We ran r2SCAN on Ta4CuAg2 in Cmmm and found that its conventional cell volume is 234.1 Å³, its number of formula units Z is 2 and its volume per atom is 16.72 Å³.
We ran PBEsol on alpha-quartz SiO2 in P3221 and found that its unit cell volume (Z = 3) is 116.1 Å³.
When BaO$_{3}$Ti in I4/m, #87 is calculated with MACE-MPA-0 (machine-learned potential), the unit cell volume (Z = 8) is 630.8 Å³.
We ran r2SCAN on Ba5ZnIr4O18 in P1 and found that its unit cell volume (Z = 1) is 431.5 Å³ and its volume per atom is 15.41 Å³.
We ran r2SCAN on AuSbTe in C2/m, #12 and found that its unit cell volume (12 atoms) is 346.7 Å³.
When Al$_{3}$As$_{3}$BiGa in R3m, #160 is calculated with PBEsol, the volume of the unit cell (hexagonal axes, 24 atoms) is 596.3 Å³ and the volume per atom is 24.84 Å³.
We ran r2SCAN on K$_{6}$O$_{7}$Ti$_{2}$ in P2$_{1}$/c, #14 and found that its cell volume V (Z = 2) is 572.4 Å³.
We ran EAM (force field) on Fe2PtNi in Pmmm and found that its unit cell volume (Z = 1) is 47.31 Å³ and its volume per atom is 11.83 Å³.
We ran HISS on CCoGaMo in P6$_{3}$mc, #186 and found that its unit cell volume (8 atoms) is 91.47 Å³ and its volume per atom is 11.43 Å³.
When Ta8Au in I4/mmm is calculated with PBEsol, the unit cell volume is 315.7 Å³, the number of atoms in the cell is 18 and the volume per atom is 17.54 Å³.
When Cu$_{2}$Pd$_{8}$Pt in C2/m, #12 is calculated with EAM (force field), the unit cell volume (Z = 2) is 313.7 Å³ and the volume per atom is 14.26 Å³.
We ran r2SCAN on Al$_{4}$AsPSb$_{2}$ in I$\bar{4}$, #82 and found that its cell volume (16 atoms) is 404.2 Å³.
When CaZn$_{4}$ in I4/mmm, #139 is calculated with r2SCAN, the volume of the unit cell (10 atoms) is 185.0 Å³.
We ran MACE-MPA-0 (a learned potential that was trained on PBE), at its own relaxed structure and not DFT's on A15 GeV$_{3}$ in Pm$\bar{3}$n, #223 and found that its unit-cell volume is 105.1 Å³ and its number of atoms in the cell is 8.
When O$_{6}$Pb$_{2}$SnTi in P4/mmm, #123 is calculated with PBEsol, the cell volume (10 atoms) is 128.1 Å³.
We ran optPBE-vdW on AlNiSb in F$\bar{4}$3m, #216 and found that its unit cell volume is 216.8 Å³, its number of atoms in the cell is 12 and its volume per atom is 18.07 Å³.
When Ag$_{5}$Pt in P4/mmm, #123 is calculated with r2SCAN, the unit cell volume is 101.2 Å³, the number of formula units Z is 1 and the volume per atom is 16.87 Å³.
We ran PBE on BaO$_{6}$SrTi$_{2}$ in Imm2, #44 and found that its cell volume (20 atoms) is 258.9 Å³ and its volume per atom is 12.95 Å³.
When spherocobaltite (CCoO$_{3}$) is calculated with r2SCAN+U, the unit-cell volume (hexagonal axes, 30 atoms) is 281.1 Å³ and the volume per atom is 9.370 Å³.
We ran r2SCAN on L12 FePt$_{3}$ in Pm$\bar{3}$m, #221 and found that its cell volume is 58.60 Å³ and its number of formula units Z is 1.
When AuCu$_{2}$Sn$_{3}$ in R$\bar{3}$, #148 is calculated with r2SCAN, the unit-cell volume (hexagonal axes) is 721.0 Å³ and the number of atoms in the cell is 36.
When Cr$_{8}$Nb$_{3}$Zn in P3m1, #156 is calculated with PET-OMat-S (machine-learned potential), the cell volume is 163.9 Å³ and the number of atoms in the cell is 12.
We ran PBEsol on CaIr2As2 in I4/mmm and found that its conventional cell volume is 187.0 Å³, its number of formula units Z is 2 and its volume per atom is 18.70 Å³.
When BaBe$_{2}$O$_{8}$P$_{2}$ in P$\bar{3}$m1, #164 is calculated with r2SCAN, the volume of the conventional unit cell (Z = 1) is 164.8 Å³ and the volume per atom is 12.68 Å³.
When SbSe$_{2}$ in P$\bar{3}$m1, #164 is calculated with rev-vdW-DF2, the cell volume is 77.27 Å³ and the number of atoms in the cell is 3.
When CdNi$_{2}$O$_{4}$ in I4$_{1}$/amd, #141 is calculated with r2SCAN+U, the unit cell volume is 307.4 Å³ and the number of atoms in the cell is 28.
When Al$_{2}$CsNaS$_{2}$Te$_{2}$ in C2/c, #15 is calculated with r2SCAN+rVV10, the cell volume is 2074 Å³ and the number of formula units Z is 8.
When Ga$_{2}$Pd$_{8}$Te in Immm, #71 is calculated with r2SCAN, the unit cell volume (22 atoms) is 346.1 Å³.
We ran r2SCAN+U on γ-CoV2O6 in P-1 and found that its cell volume V (Z = 3) is 298.6 Å³.
We ran r2SCAN on CuO in P4$_{2}$/mmc, #131 and found that its volume of the unit cell is 42.92 Å³, its number of formula units Z is 2 and its volume per atom is 10.73 Å³.
We ran r2SCAN on Ba$_{2}$HO$_{6}$Ru in Cm, #8 and found that its cell volume V is 285.4 Å³, its number of formula units Z is 2 and its volume per atom is 14.27 Å³.
We ran EAM (force field) on Au$_{3}$Fe in C2/m, #12 and found that its conventional cell volume (Z = 2) is 124.0 Å³.